DFT results

Within G₀W₀@r2SCAN (with r2SCAN's spin-orbit coupling added), trigonal Ca2Nb2O7 (P-31m, trigonal) is found to have a calculated G0W0+SOC direct band gap of 7.39 eV and a calculated difference between the direct and fundamental band gaps (G0W0+SOC) of 0.04 eV.